Simulation summary

Within r2SCAN+rVV10, K3Ce3PuSe8 (R-3m) is found to have a spin polarisation of current of 100 %.
Within r2SCAN+rVV10, U2MgCs2Se6 (C2/m, #12) is found to have a spin polarisation of current of 100 %.